DFT results

tetragonal SnBaAs2 (I4/mcm) by r2SCAN+rVV10 → plasma frequency ω_p 0.32 eV, rms Fermi velocity ⟨v_F²⟩^(1/2) 2.45 ×10⁵ m/s, ω_p,min 0.27 eV, max. plasma freq. 0.39 eV
Ca2Zn2Al (C2/m) by r2SCAN meta-GGA → hyperbolic spectral bandwidth Δ(ħω) 0.00 eV, mean imaginary part of the interband dielectric function from 800 to 2500 nm 40
tetragonal BiCuHf (I4/mmm) by r2SCAN+rVV10 → E_exfol 19.0 meV/Å^2, exfoliation energy 32 meV per atom, interlayer binding energy for an energetically more favourable stacking 25.5 meV/Å^2, monolayer DOS at E_F 0.40 per eV per atom, single-layer work function Φ 4.07 eV
tetragonal Zn2PtNi (I4/mmm) by r2SCAN meta-GGA → Bader partial charge averaged over Ni sites 0.01 e, Bader partial charge averaged over Pt sites -0.98 e, Bader partial charge averaged over Zn sites 0.48 e
monoclinic PtTe5 (P2/m) by HSE06 with spin-orbit coupling → decrease in the HSE06 bandgap on including SOC 0.00 eV
Ni4RuPt3 (C2/m) by r2SCAN meta-GGA → N(E_F) with SOC 1.19 per eV per atom, cohesive energy per atom with spin-orbit coupling (SOC) 5.01 eV/atom
Na2SiO3 (Cmc21) by r2SCAN meta-GGA → Fröhlich α (electrons) 2.43, E_b (electron polaron) 163 meV, electron polaron effective mass 0.77 m₀, average longitudinal optical (LO) phonon energy 65 meV
monoclinic Al2Ni4La3 (C2/m) by r2SCAN meta-GGA → La 5d orbital occupancy per atom 2.3, lanthanum 5d band centre (filled states only, Fermi level at zero) -2.11 eV, La 4f orbital occupancy per atom 0.2, lanthanum 4f band centre (filled states only, Fermi level at zero) -1.59 eV, Ni 3d orbital occupancy per atom 8.9, nickel 3d band centre (filled states only, Fermi level at zero) -1.90 eV
Rb2Cd2F4BrCl (I4mm) by DFT (PBEsol) → K_0 31 GPa
TiIrRhGa (F-43m) by DFT (PBEsol) → N(E) within ~0.2 eV of E_F 0.992 states/eV per atom, avg. Fermi velocity v_F 2.335 10⁵ m/s, ħω_p (directional average) 3.579 eV, ⟨ρλ⟩ (orientational average) 10.07 10⁻¹⁶ Ω m²
hexagonal Cd4PdSr (P-6m2), using the SrPdAg4 cell parameters by vdW-DF-cx → calculated energy band gap 0.00 eV
CdZnTe2 (R3m), Cd on Zn's site, in the growth that favours it most by r2SCAN+rVV10 with HSE06 band edges → E_f(q = 0, E_F = E_VBM) -0.09 eV